r²SCAN with HSE06 band edges gives a vacancy on the S sublattice in 10H-ZnS (2a (0, 0, 0.28), allowed μ_i giving the lowest defect ΔH_f) a defect formation energy with E_F halfway between the VBM and CBM of 2.03 eV.

HSE06 + spin-orbit coupling gives electrons in Ba2SiS4 (Pnma) a thermopower at 600 K for a doping level of 1e+18 cm⁻³ of -622 uV/K, a thermopower at 600 K for a doping level of 1e+19 cm⁻³ of -424 uV/K, a thermopower at 600 K for a doping level of 1e+20 cm⁻³ of -230 uV/K and a thermopower at 600 K for a doping level of 1e+21 cm⁻³ of -71 uV/K.

DFT-r2SCAN gives KSi (P-43n) a bulk modulus divided by modulus of rigidity of 1.85, a longitudinal wave speed c_L of 4.16 km s⁻¹, a transverse sound velocity of 2.33 km s⁻¹, an average sound speed v_avg of 2.60 km s⁻¹, a Debye temperature of 245 K and a minimum phonon thermal conductivity of 0.49 W m-1 K-1.

DFT-r2SCAN gives triclinic Ga3V8Mo4S24 (No. 1) an energy above the convex hull of 25 meV atom⁻¹, an E_coh of 4.64 eV atom⁻¹ and a density ρ of 4.25 g/cm3.

HSE06 + spin-orbit coupling predicts that negative charge carriers (e⁻) in rhombohedral MgSe (No. 160) has a thermopower at 600 K for a doping level of 1e+18 cm⁻³ of -382 uV/K, a thermopower at 600 K for a doping level of 1e+19 cm⁻³ of -194 uV/K and a thermopower at 600 K for a doping level of 1e+20 cm⁻³ of -61 uV/K.

the study of adsorption in HSE06 (starting from r²SCAN's structures) predicts that tetragonal ZrMo2Al4(101) (No. 139) has a Cl adsorption energy (HSE06) of -1.385 eV.

DFT-r2SCAN gives monoclinic Rb3Sr2SbO6 (No. 12) an effective electron mass at 3° to the a direction of 0.39 m_0, an electron effective mass m_e* at 3° from the (001) normal of 0.41 m_0 and an electron effective mass along the b axis of 0.42 m_0.

HSE06 + spin-orbit coupling predicts that p-type conduction in trigonal HgBr2 (No. 164) has a thermopower at 300 K for a doping level of 1e+18 cm⁻³ of 542 uV/K, a thermopower at 300 K for a doping level of 1e+19 cm⁻³ of 351 uV/K, a thermopower at 300 K for a doping level of 1e+20 cm⁻³ of 211 uV/K and a thermopower at 300 K for a doping level of 1e+21 cm⁻³ of 129 uV/K.

HSE06 + spin-orbit coupling predicts that negative charge carriers (e⁻) in monoclinic TiGe2O6 (No. 15) has a thermopower at 900 K for a doping level of 1e+18 cm⁻³ of -805 uV/K, a thermopower at 900 K for a doping level of 1e+19 cm⁻³ of -607 uV/K, a thermopower at 900 K for a doping level of 1e+20 cm⁻³ of -409 uV/K and a thermopower at 900 K for a doping level of 1e+21 cm⁻³ of -218 uV/K.

DFT-PBEsol gives tetragonal ordered NaMg0.5Zn0.5As (No. 115) a lowest Γ-point phonon frequency excluding acoustic modes (imaginary reported as negative) of 78.55 cm⁻¹.

DFT (LDA) gives hexagonal ordered HfAs0.5P0.5(11-20) (No. 194) (film 3.7 angstroms in thickness) a work function Φ of 4.9 eV.

DFT-HSE06 gives purple plague (AuAl2) (Fm-3m) (-0.5% biaxial strain in the (111) plane) a calculated band gap of 0.0 eV. Experimentally, unstrained AuAl2 (Fm-3m) has a band gap of 0 eV (a metal, no gap).

DFT-r2SCAN predicts that orthorhombic Sc2HfSe4 (No. 65) has a bulk modulus B of 67 GPa.

DFT-r2SCAN gives tetragonal Sc2InAl2 (No. 127) an interband ε_2 averaged over 800–2500 nm of 39.

r²SCAN+rVV10 predicts that trigonal GeSiTe3 (No. 162) (at T = 300 K) (remark: metallic, and in good metals electrons carry most of the heat; the lattice part leaves out scattering by electrons, so may be too high) has a lattice thermal conductivity κ_L of 2.3 W m-1 K-1, a lattice thermal conductivity κ_pure of isotopically pure material of 2.3 W m-1 K-1, a lattice thermal conductivity of a polycrystal with 100 nm grains of 1.7 W m-1 K-1, a lattice thermal diffusivity of 1.7 mm²/s, a volumetric heat capacity at constant volume of 1.35 MJ/(m³ K) and a heat-capacity-weighted anharmonic phonon linewidth as a percentage of frequency of 2.0.

DFT-HSE06 predicts that Cu on Dy's site in Dy3CuGeSe7 (P63) (remark: further charges may be stable; 4f levels left out) has an acceptor ionization energy (0/-1) of 0.11 eV, a (0/-1) level's depth below the conduction band minimum of 1.92 eV, a (-1/-2) level relative to the valence band maximum of 0.95 eV and a (-1/-2) level's depth below the conduction band minimum of 1.09 eV.

PET-OMat-S (machine-learned potential) predicts that rhombohedral Tl3VSe3S (No. 160) has a bulk modulus B of 21 GPa.

r²SCAN+U gives orthorhombic KVOF3 (No. 62) (at T = 300 K) a phonon frequency at 50% of cumulative κ_lat (grain size 100 nm) of 58 cm⁻¹ and a phonon frequency at 90% of cumulative κ_lat (grain size 100 nm) of 401 cm⁻¹.

r²SCAN+rVV10 gives C6H2Cl3OTl (C2/c) an avg. Bader charge (Tl) of 0.77 e, an avg. Bader charge (H) of 0.11 e, an avg. Bader charge (C) of 0.18 e, an avg. Bader charge (O) of -1.25 e and an avg. Bader charge (Cl) of -0.27 e.

DFT-r2SCAN predicts that Sr2PdO4 (Pbam) has a volume per atom of 14 Å^3/atom.

DFT-PBEsol predicts that rhombohedral MgIn2HfO6 (No. 146) (-4.5% strain applied along the [11-20] axis) has a volume per atom of 12 Å^3/atom.

DFT-r2SCAN predicts that orthorhombic PdPt14Sb (No. 65) has a plasma frequency ω_p of 6.48 eV, a Fermi velocity v_F (rms) of 4.91 ×10⁵ m/s, a ρ_0 × λ of 6.30 ×10⁻¹⁶ Ω m², a lowest free-carrier plasma energy of 5.79 eV, a largest principal value of ω_p of 6.83 eV and a ρλ along the most favorable axis of 5.77 ×10⁻¹⁶ Ω m².

DFT-r2SCAN gives SrIrIn (Pnma) a principal component of the electric field gradient at the strontium site of 3.66 ×10²¹ V/m², a (V_xx − V_yy)/V_zz at the Sr site of 0.56, an unsigned quadrupole coupling constant (QCC) of Sr of 27.0 MHz, a maximum strontium nuclear quadrupole resonance (NQR) frequency of 4.39 MHz, a principal component of the electric field gradient at the indium site of -4.76 ×10²¹ V/m² and a (V_xx − V_yy)/V_zz at the In site of 0.65.

DFT-r2SCAN predicts that the (10-12) surface of W2Cr3Ga (P-3m1) has a work function Φ of 3.9 eV.